First-principles data

With DFT (r2SCAN), we obtain for MgNb2N4 [I41md] a net magnetic moment μ of 0.0 μB per atom.
With r²SCAN+rVV10, we obtain for Au$_6$Br$_2$S [#25] a net magnetic moment μ of 0.0 μB per atom.
Calculations on Er3Au [Pnma] with DFT (r2SCAN) (remark: 4f moments left out) yield a net magnetic moment μ of 0.0 μB per atom.
With r²SCAN+rVV10, we obtain for Po$_2$Rb$_6$S [#164] a net magnetic moment μ of 0.0 μB per atom.
With DFT (r2SCAN), we obtain for rubidium yttrium fluoride (Rb$_3$YF$_6$) [#163] a net magnetic moment μ of 0.0 μB per atom.
With DFT (r2SCAN), we obtain for Be2CoO3 [Cc] a net magnetic moment μ of 0.0 μB per atom.
Calculations on lithium telluride (LiTe) [#194] with DFT (r2SCAN) yield a net magnetic moment μ of 0.0 μB per atom.
With DFT (PBE), we obtain for intermetallic BaRhSn [#129] a net magnetic moment μ of 0.0 μB per atom.
With hybrid DFT (HSE06), we obtain for BeMgSTe [#156] a net magnetic moment μ of 0.0 μB per atom.
With DFT (PBEsol), we obtain for Cs$_2$O$_3$TeW [#12] a net magnetic moment μ of 0.0 μB per atom.
Calculations on CsAgCl3 [I4/mmm] with DFT (PBE) yield a net magnetic moment μ of 0.0 μB per atom.
With DFT (r2SCAN), we obtain for KLaHf2O6 [I-42m] a net magnetic moment μ of 0.0 μB per atom.
With r²SCAN+rVV10, we obtain for orthorhombic BaCl$_2$ [#62] a net magnetic moment μ of 0.0 μB per atom.
Calculations on BaLaNiO$_6$Ru [#216] with DFT (r2SCAN) yield a net magnetic moment μ of 0.5 μB per atom.
Calculations on intermetallic SrHg$_3$Bi [#107] with DFT (r2SCAN) yield a net magnetic moment μ of 0.0 μB per atom.
With r²SCAN+rVV10, we obtain for ordered CuGaTe$_{1.5}$S$_{0.5}$ [#8] a net magnetic moment μ of 0.0 μB per atom.
Calculations on thallium silver gold telluride (Tl$_2$AgAuTe$_4$) [#82] with DFT (r2SCAN) yield a net magnetic moment μ of 0.0 μB per atom.
Calculations on Ca2NiHg [Cmcm] with DFT (r2SCAN) (remark: the magnetic order is undecided) yield a net magnetic moment μ of 0.0 μB per atom.
With hybrid DFT (HSE06), we obtain for NaBeSb [P63/mmc] a net magnetic moment μ of 0.0 μB per atom.
Calculations on CePtGe [Amm2] with DFT (r2SCAN) (remark: the magnetic order is undecided) yield a net magnetic moment μ of 0.1 μB per atom.
With r²SCAN+rVV10, we obtain for ZnSiAs2 [P-42c] a net magnetic moment μ of 0.0 μB per atom.
Calculations on VH2 [I4/mmm] with r²SCAN+rVV10 yield a net magnetic moment μ of 0.0 μB per atom.
Calculations on europium aluminum tantalum oxide (Eu$_2$AlTaO$_6$) [#225] with hybrid DFT (HSE06) yield a net magnetic moment μ of 1.4 μB per atom.
With DFT (r2SCAN), we obtain for strontium bismuth iron oxide (Sr$_2$BiFeO$_6$) [#12] a net magnetic moment μ of 0.0 μB per atom.